Calculated properties

BaCu2(TeO3)2Cl2 (space group P21)
functional: r²SCAN
electron effective mass m* along a direction tilted 8° from the reciprocal axis a*: 2.3 m_e
me* along b: 5.3 m_e
electron effective mass along a direction 8° from [001]: 9.6 m_e

Pb2CdSnCl8 (space group P2/m)
functional: r2SCAN+rVV10
effective mass of electrons at an angle of 9° to [101]: 0.45 m_e
effective mass of electrons at an angle of 11° to [101̄]: 0.89 m_e
me* along b: 2.0 m_e

K₂Ge₃As₃ (space group Pnnm)
functional: r2SCAN+rVV10
electron effective mass along [001]: 0.62 m_e
electron effective mass along [100]: 2.4 m_e
me* along b: 2.6 m_e

K2CuCl3F (space group Amm2)
functional: r2SCAN+rVV10
me* along b: 2.7 m_e
electron effective mass along [001]: 12 m_e

C₂₀H₆F₈N₆O₆ (space group P1̄)
functional: r2SCAN+rVV10
effective mass of electrons at an angle of 10° to [011]: 4.8 m_e
effective mass of electrons at an angle of 5° to [011̄]: 8.2 m_e
electron effective mass m* along a direction tilted 10° from the reciprocal axis a*: 11 m_e

C₅H₆S₄ (space group C2/c)
functional: r2SCAN+rVV10
electron effective mass perpendicular to the bc plane: 5.2 m_e
electron effective mass along [001]: 8.5 m_e
me* along b: 21 m_e

BaCu2P2S6 (space group P-1)
functional: r²SCAN
effective mass of electrons at an angle of 15° to [11̄1]: 0.56 m_e
effective mass of electrons at an angle of 16° to [111̄]: 1.1 m_e
effective mass of electrons at an angle of 23° to [11̄0]: 1.3 m_e

Na₄HgP₂ (space group R3̄m)
functional: r2SCAN+rVV10
electron eff. mass (ab plane): 0.60 m_e
electron effective mass along [001]: 1.1 m_e

barium zinc oxysulfide (BaZnOS) (space group P3m1)
functional: r²SCAN
electron eff. mass (ab plane): 0.22 m_e
electron effective mass along [001]: 0.66 m_e

ordered Rb₁.₅Na₀.₅Se (space group Ibam)
functional: r2SCAN+rVV10
electron effective mass along [100]: 0.28 m_e
me* along b: 0.30 m_e
electron effective mass along [001]: 0.31 m_e

LiPb2B5O10 (space group P21/m)
functional: r²SCAN
effective electron mass at 11° to the ab-plane normal: 0.72 m_e
me* along b: 0.73 m_e
effective electron mass at 11° to the a direction: 0.78 m_e

NaPbAuS2 (space group P2/c)
functional: r2SCAN+rVV10
me* along b: 0.26 m_e
effective electron mass at 14° to the ab-plane normal: 0.33 m_e
effective electron mass at 14° to the a direction: 0.45 m_e

Na₃Tm₂SbTe₆ (space group C2/m)
functional: r2SCAN+rVV10
electron effective mass m* along a direction tilted 19° from the reciprocal axis a*: 0.76 m_e
electron effective mass along a direction 19° from [001]: 1.1 m_e
me* along b: 1.1 m_e

Cs3VO3Se (space group P21/m)
functional: r2SCAN+rVV10
me* along b: 3.1 m_e
effective electron mass at 23° to the a direction: 3.4 m_e
effective mass of electrons at an angle of 5° to [101]: 6.2 m_e

K2TlInBr6 (space group R3)
functional: r2SCAN+rVV10
electron eff. mass (ab plane): 0.63 m_e
electron effective mass along [001]: 0.70 m_e

K₂WF₇ (space group C2/c)
functional: r2SCAN+U
electron effective mass along a direction 9° from [001]: 13 m_e
electron effective mass m* along a direction tilted 9° from the reciprocal axis a*: 17 m_e
me* along b: 44 m_e

lithium barium phosphate (LiBaPO₄) (space group P6₃)
functional: r²SCAN
electron eff. mass (ab plane): 0.55 m_e
electron effective mass along [001]: 0.68 m_e

Sn₂SiF₈ (space group C2/m)
functional: r2SCAN+rVV10
electron effective mass along [001]: 0.62 m_e
me* along b: 6.1 m_e
electron effective mass perpendicular to the bc plane: 7.2 m_e

BaGa₂UBr₈ (space group P2/m)
functional: r2SCAN+U
effective electron mass at 10° to the a direction: 8.3 m_e
effective electron mass at 10° to the ab-plane normal: 38 m_e

C₂H₂BF₃IN (space group P2₁/c)
functional: r2SCAN+rVV10
effective mass of electrons at an angle of 7° to [101̄]: 3.6 m_e
effective electron mass at 23° to the ab-plane normal: 8.3 m_e
me* along b: 11 m_e

GdMo₁₆O₄₄ (space group P1)
functional: r2SCAN+U
effective electron mass m*e (∥ [110]): 0.83 m_e
effective electron mass m*e (∥ [101]): 2.7 m_e

cerium tantalate (CeTaO₄) (space group I4₁/a)
functional: r2SCAN+U
electron eff. mass (ab plane): 18 m_e

C₈H₂₀Br₄N₂Pb (space group P2₁/c)
functional: r2SCAN+rVV10
me* along b: 0.33 m_e
electron effective mass along [001]: 0.35 m_e

Rb₂CuBr₂Cl₄ (space group I4/mmm)
functional: r2SCAN+rVV10
electron eff. mass (ab plane): 4.1 m_e
electron effective mass along [001]: 0.31 m_e